TM run on ordered Hf0.75Ti0.25P [P3m1] finished: volume of the unit cell (8 atoms) = 135.9 Å³, volume per atom = 16.98 Å³
DFT-PBEsol run on Ag1 Ca1 F6 Sc1 [P3] finished: unit-cell volume (9 atoms) = 104.1 Å³, volume per atom = 11.56 Å³
DFT (r2SCAN) run on Ag1 F6 Na1 [R-3] finished: unit-cell volume (hexagonal axes) = 332.8 Å³, number of atoms in the cell = 24
r2SCAN+rVV10 run on Cs2Cd2IBr5 [I422] finished: unit-cell volume (20 atoms) = 686.6 Å³
GFN1-xTB (tight binding) run on SbGa4PAs4 [R3m] finished: unit cell volume (hexagonal axes) = 740.1 Å³, number of formula units Z = 3
DFT-PBEsol run on Ca2 Ga1 Sr1 [P4mm] finished: unit-cell volume = 136.6 Å³, number of atoms in the cell = 4
DFT (r2SCAN) run on HfBeGa [P63/mmc] finished: unit cell volume = 88.68 Å³, number of formula units Z = 2
DFT-PBEsol run on CoFe4 [C2/m] (remark: doubtful) finished: cell volume V (Z = 2) = 101.3 Å³
vdW-DF3-opt1 run on Al2 Mo1 V8 W1 [I4/mmm] finished: unit cell volume = 329.1 Å³, number of formula units Z = 2, volume per atom = 13.71 Å³
GFN1-xTB (tight binding) run on Al4 As2 P1 Sb1 [Pm] finished: volume of the unit cell = 178.3 Å³, number of formula units Z = 1
Stillinger-Weber (force field) run on Cd1 Hg4 Te8 Zn3 [Cm] finished: conventional cell volume = 1011 Å³, number of formula units Z = 2, volume per atom = 31.60 Å³
DFT (r2SCAN) run on Ba2 F5 Rb1 [C2/c] finished: volume of the unit cell (32 atoms) = 729.6 Å³, volume per atom = 22.80 Å³
DFT (r2SCAN) run on tin dioxide [I4/m] finished: unit cell volume = 363.9 Å³, number of atoms in the cell = 24, volume per atom = 15.16 Å³
DFT (r2SCAN) run on cubic zirconium(IV) nitride finished: unit cell volume = 311.1 Å³, number of atoms in the cell = 28, volume per atom = 11.11 Å³
r2SCAN+rVV10 run on Ba1 Mg1 Pt1 [P4/nmm] finished: volume of the unit cell (Z = 2) = 158.8 Å³
DFT-PBEsol run on KO [C2/m] finished: unit cell volume (8 atoms) = 153.3 Å³
MACE-MPA-0 (machine-learned potential) run on Mn4Co8ZnIn3 [Pm-3m] finished: volume of the unit cell (16 atoms) = 211.4 Å³
WC run on Hf3 Sn1 [Pm-3n] finished: unit cell volume (8 atoms) = 169.1 Å³
DFT (r2SCAN) run on cubic perovskite potassium tantalate finished: cell volume V = 63.52 Å³, number of formula units Z = 1
DFT-PBEsol run on C1 Hf1 N3 Zr3 [Amm2] finished: unit cell volume (Z = 2) = 190.9 Å³
DFT (r2SCAN) run on NaBeAs [P63/mmc] finished: conventional cell volume (Z = 2) = 112.0 Å³
revPBE+D3 run on filled skutterudite PrFe4P12 finished: volume of the conventional unit cell (34 atoms) = 453.2 Å³, volume per atom = 13.33 Å³
GFN1-xTB (tight binding) run on wurtzite boron phosphide [P63mc] finished: unit-cell volume = 47.93 Å³, number of atoms in the cell = 4
DFT-PBEsol run on C7 Cr4 Ti3 [R-3m] finished: unit cell volume (hexagonal axes) = 370.4 Å³, number of atoms in the cell = 42